According to PBE+U, Cr₂Ti₄K₂O₁₃ in C2/m (remark: another spin order may be lower) has a net moment of 4.0 μB/formula unit.
According to AM05, Co₇LiO₈ in R3̄m (remark: another spin order may be lower) has a net moment of 2.98 μB/formula unit.
At the r²SCAN+U+rVV10 level, Ni₄CaO₈ in R3̄m shows a net moment of 0.00 μB/formula unit.
At the r²SCAN level, TiFe₃Li₃O₈ in R3̄m (remark: other calculations of this phase find no net moment) shows a net moment of 5.00 μB/formula unit.
At the r²SCANh level, BaB2S4 in Cc shows a net moment of 0.00 μB/formula unit.
At the r²SCAN level, Nd₂La₅O₁₀ in P6₃/mmc (remark: 4f moments left out; the magnetic order is undecided) shows a net moment of 1.00 μB/formula unit.
At the HSE06+D3 level, GeSbTe in Pnna shows a net moment of 0.00 μB/formula unit.
According to r²SCAN, GaSiO₃ in P4₃2₁2 has a net moment of 0.00 μB/formula unit.
According to r²SCAN, HgZnGeS4 in I-4 has a net moment of 0.00 μB/formula unit.
At the r²SCAN level, AlB2 in P6/mmm shows a net moment of 0.00 μB/formula unit.
At the r²SCAN level, V₄C₃Te in P6₃/mmc shows a net moment of 1.55 μB/formula unit.
According to r²SCAN, InTlAgCa in P2₁/m has a net moment of 0.00 μB/formula unit.